Computed values

According to DFT-r2SCAN, chalcopyrite CdSiAs2 has a maximum directional lattice thermal conductivity at 300 K from the Boltzmann transport equation with r2SCAN of 7.91 W/mK.

At the r²SCAN+rVV10 level, NaAlSb4 (Pnma) (temperature: 300) shows a maximum directional lattice thermal conductivity at 300 K from the Boltzmann transport equation with r2SCAN of 1.62 W/mK, an average lattice thermal conductivity κL at 300 K without isotope scattering (Boltzmann transport equation, r2SCAN) of 0.86 W/mK, a Γ_4ph/Γ_total of heat-carrying phonons at 300 K (r2SCAN, BTE) of 19.8 %, a thermal-conductivity-weighted median phonon mean free path at 300 K from r2SCAN BTE calculations of 8.6 nm, a lattice contribution to the thermal conductivity along a at 300 K (Boltzmann transport, r2SCAN functional) of 0.48 W/mK and a lattice contribution to the thermal conductivity along b at 300 K (Boltzmann transport, r2SCAN meta-GGA) of 1.62 W/mK.

According to DFT-r2SCAN, Be2GeO4 (I-42d) (temperature: 300) has a maximum directional lattice thermal conductivity at 300 K from the Boltzmann transport equation with r2SCAN of 51.04 W/mK, an average lattice thermal conductivity κL at 300 K without isotope scattering (Boltzmann transport equation, r2SCAN) of 54.90 W/mK, a Γ_4ph/Γ_total of heat-carrying phonons at 300 K (r2SCAN, BTE) of 1.9 %, a thermal-conductivity-weighted median phonon mean free path at 300 K from r2SCAN BTE calculations of 124.0 nm, a lattice contribution to the thermal conductivity along a at 300 K (Boltzmann transport, r2SCAN functional) of 51.04 W/mK and a lattice contribution to the thermal conductivity along b at 300 K (Boltzmann transport, r2SCAN meta-GGA) of 51.04 W/mK.

At the DFT-r2SCAN level, Mg3ZnS4 (Pmn21) (temperature: 300, grain: 20) shows a maximum directional lattice thermal conductivity at 300 K from the Boltzmann transport equation with r2SCAN of 14.45 W/mK, an average lattice thermal conductivity κL at 300 K without isotope scattering (Boltzmann transport equation, r2SCAN) of 14.47 W/mK, a Γ_4ph/Γ_total of heat-carrying phonons at 300 K (r2SCAN, BTE) of 9.5 %, a thermal-conductivity-weighted median phonon mean free path at 300 K from r2SCAN BTE calculations of 95.9 nm, a lattice contribution to the thermal conductivity along a at 300 K (Boltzmann transport, r2SCAN functional) of 14.24 W/mK and a lattice contribution to the thermal conductivity along b at 300 K (Boltzmann transport, r2SCAN meta-GGA) of 12.77 W/mK.

According to DFT-r2SCAN, orthorhombic AlSbO4 (Cmmm, no. 65) (temperature: 300, grain: 20) has a maximum directional lattice thermal conductivity at 300 K from the Boltzmann transport equation with r2SCAN of 58.38 W/mK, an average lattice thermal conductivity κL at 300 K without isotope scattering (Boltzmann transport equation, r2SCAN) of 44.38 W/mK, a Γ_4ph/Γ_total of heat-carrying phonons at 300 K (r2SCAN, BTE) of 2.6 %, a thermal-conductivity-weighted median phonon mean free path at 300 K from r2SCAN BTE calculations of 72.6 nm, a lattice contribution to the thermal conductivity along a at 300 K (Boltzmann transport, r2SCAN functional) of 27.70 W/mK and a lattice contribution to the thermal conductivity along b at 300 K (Boltzmann transport, r2SCAN meta-GGA) of 45.63 W/mK.

According to DFT-r2SCAN, BaHgO2 (R-3m) has a maximum directional lattice thermal conductivity at 300 K from the Boltzmann transport equation with r2SCAN of 9.87 W/mK and a lattice thermal conductivity enhancement on isotopic purification at 300 K (r2SCAN) of 0.5 %.

At the DFT-r2SCAN level, orthorhombic AgCd2AlSe4 (Pmn2_1, no. 31) (temperature: 300) shows a maximum directional lattice thermal conductivity at 300 K from the Boltzmann transport equation with r2SCAN of 1.73 W/mK, an average lattice thermal conductivity κL at 300 K without isotope scattering (Boltzmann transport equation, r2SCAN) of 1.53 W/mK, a Γ_4ph/Γ_total of heat-carrying phonons at 300 K (r2SCAN, BTE) of 25.6 %, a thermal-conductivity-weighted median phonon mean free path at 300 K from r2SCAN BTE calculations of 108.9 nm, a lattice contribution to the thermal conductivity along a at 300 K (Boltzmann transport, r2SCAN functional) of 1.56 W/mK and a lattice contribution to the thermal conductivity along b at 300 K (Boltzmann transport, r2SCAN meta-GGA) of 1.28 W/mK.

At the DFT-r2SCAN level, orthorhombic MgBe2O3 (Cmc2_1, no. 36) (temperature: 300) shows a maximum directional lattice thermal conductivity at 300 K from the Boltzmann transport equation with r2SCAN of 39.31 W/mK, an average lattice thermal conductivity κL at 300 K without isotope scattering (Boltzmann transport equation, r2SCAN) of 33.95 W/mK, a Γ_4ph/Γ_total of heat-carrying phonons at 300 K (r2SCAN, BTE) of 5.3 %, a thermal-conductivity-weighted median phonon mean free path at 300 K from r2SCAN BTE calculations of 122.8 nm, a lattice contribution to the thermal conductivity along a at 300 K (Boltzmann transport, r2SCAN functional) of 27.32 W/mK and a lattice contribution to the thermal conductivity along b at 300 K (Boltzmann transport, r2SCAN meta-GGA) of 32.59 W/mK.

According to r²SCAN+rVV10, chalcopyrite AgGaTe2 has a maximum directional lattice thermal conductivity at 300 K from the Boltzmann transport equation with r2SCAN of 1.58 W/mK.

According to DFT-r2SCAN, cubic Zn3BeS4 (P-43m, no. 215) (temperature: 300) has a maximum directional lattice thermal conductivity at 300 K from the Boltzmann transport equation with r2SCAN of 18.13 W/mK, an average lattice thermal conductivity κL at 300 K without isotope scattering (Boltzmann transport equation, r2SCAN) of 19.51 W/mK, a Γ_4ph/Γ_total of heat-carrying phonons at 300 K (r2SCAN, BTE) of 9.0 %, a thermal-conductivity-weighted median phonon mean free path at 300 K from r2SCAN BTE calculations of 161.3 nm, a lattice contribution to the thermal conductivity along a at 300 K (Boltzmann transport, r2SCAN functional) of 18.13 W/mK and a lattice contribution to the thermal conductivity along b at 300 K (Boltzmann transport, r2SCAN meta-GGA) of 18.13 W/mK.

According to DFT-r2SCAN, rhombohedral Ba3La(BO3)3 (R-3, no. 148) (temperature: 300) has a maximum directional lattice thermal conductivity at 300 K from the Boltzmann transport equation with r2SCAN of 0.94 W/mK, an average lattice thermal conductivity κL at 300 K without isotope scattering (Boltzmann transport equation, r2SCAN) of 0.81 W/mK, a Γ_4ph/Γ_total of heat-carrying phonons at 300 K (r2SCAN, BTE) of 23.1 %, a thermal-conductivity-weighted median phonon mean free path at 300 K from r2SCAN BTE calculations of 10.4 nm, a lattice contribution to the thermal conductivity along a at 300 K (Boltzmann transport, r2SCAN functional) of 0.74 W/mK and a lattice contribution to the thermal conductivity along b at 300 K (Boltzmann transport, r2SCAN meta-GGA) of 0.74 W/mK.

According to r²SCAN+rVV10, triclinic Tl2PdAs4Se8 (P-1, no. 2) (temperature: 300) has a maximum directional lattice thermal conductivity at 300 K from the Boltzmann transport equation with r2SCAN of 0.55 W/mK, an average lattice thermal conductivity κL at 300 K without isotope scattering (Boltzmann transport equation, r2SCAN) of 0.39 W/mK, a Γ_4ph/Γ_total of heat-carrying phonons at 300 K (r2SCAN, BTE) of 17.2 %, a thermal-conductivity-weighted median phonon mean free path at 300 K from r2SCAN BTE calculations of 6.1 nm, a lattice contribution to the thermal conductivity along a at 300 K (Boltzmann transport, r2SCAN functional) of 0.55 W/mK and a lattice contribution to the thermal conductivity along b at 300 K (Boltzmann transport, r2SCAN meta-GGA) of 0.32 W/mK.

At the DFT-r2SCAN level, rhombohedral Ca3FeRhO6 (R-3c, no. 167) (temperature: 300) (remark: without scattering by spins) shows a maximum directional lattice thermal conductivity at 300 K from the Boltzmann transport equation with r2SCAN of 5.52 W/mK, an average lattice thermal conductivity κL at 300 K without isotope scattering (Boltzmann transport equation, r2SCAN) of 4.02 W/mK, a lattice contribution to the thermal conductivity along a at 300 K (Boltzmann transport, r2SCAN functional) of 3.25 W/mK, a lattice contribution to the thermal conductivity along b at 300 K (Boltzmann transport, r2SCAN meta-GGA) of 3.25 W/mK and a c-axis lattice thermal conductivity at 300 K from the Boltzmann transport equation with r2SCAN of 5.52 W/mK.

According to DFT-r2SCAN, orthorhombic NaAgSbAs (Pna2_1, no. 33) (temperature: 300) has a maximum directional lattice thermal conductivity at 300 K from the Boltzmann transport equation with r2SCAN of 0.97 W/mK, an average lattice thermal conductivity κL at 300 K without isotope scattering (Boltzmann transport equation, r2SCAN) of 0.78 W/mK, a Γ_4ph/Γ_total of heat-carrying phonons at 300 K (r2SCAN, BTE) of 8.4 %, a thermal-conductivity-weighted median phonon mean free path at 300 K from r2SCAN BTE calculations of 26.8 nm, a lattice contribution to the thermal conductivity along a at 300 K (Boltzmann transport, r2SCAN functional) of 0.62 W/mK and a lattice contribution to the thermal conductivity along b at 300 K (Boltzmann transport, r2SCAN meta-GGA) of 0.73 W/mK.

At the DFT-r2SCAN level, monoclinic Rb2GaAlSn4 (P2_1, no. 4) (temperature: 300) shows a maximum directional lattice thermal conductivity at 300 K from the Boltzmann transport equation with r2SCAN of 0.98 W/mK, an average lattice thermal conductivity κL at 300 K without isotope scattering (Boltzmann transport equation, r2SCAN) of 0.88 W/mK, a Γ_4ph/Γ_total of heat-carrying phonons at 300 K (r2SCAN, BTE) of 10.5 %, a thermal-conductivity-weighted median phonon mean free path at 300 K from r2SCAN BTE calculations of 21.0 nm, a lattice contribution to the thermal conductivity along a at 300 K (Boltzmann transport, r2SCAN functional) of 0.70 W/mK and a lattice contribution to the thermal conductivity along b at 300 K (Boltzmann transport, r2SCAN meta-GGA) of 0.95 W/mK.

According to DFT-r2SCAN, monoclinic Pt2Se3 (C2/m, no. 12) (temperature: 300) (remark: without scattering by electrons; metallic, and in good metals electrons carry most of the heat; the lattice part leaves out scattering by electrons, so may be too high) has a maximum directional lattice thermal conductivity at 300 K from the Boltzmann transport equation with r2SCAN of 1.70 W/mK, an average lattice thermal conductivity κL at 300 K without isotope scattering (Boltzmann transport equation, r2SCAN) of 1.20 W/mK, a lattice contribution to the thermal conductivity along a at 300 K (Boltzmann transport, r2SCAN functional) of 0.86 W/mK, a lattice contribution to the thermal conductivity along b at 300 K (Boltzmann transport, r2SCAN meta-GGA) of 1.70 W/mK and a c-axis lattice thermal conductivity at 300 K from the Boltzmann transport equation with r2SCAN of 0.82 W/mK.